DFT results

| crystal | space group | theory | result |
|---|---|---|---|
| La₁₃Rh₄Sb₉Te₄ | R3 | DFT (PBEsol) | unit-cell volume (hexagonal axes) 2743 Å³; number of formula units Z 3; volume per atom 30.48 Å³ |
| β1-trinickel silicide | - | DFT (PBEsol) | unit-cell volume (4 atoms) 41.42 Å³ |
| Mg2VSb3 | Cmcm | DFT (PBEsol) | unit-cell volume (Z = 4) 626.2 Å³; volume per atom 26.09 Å³ |
| spinel ZnGa2O4 | Fd-3m | SevenNet-0 (machine-learned potential) | unit-cell volume 605.3 Å³; number of atoms in the cell 56 |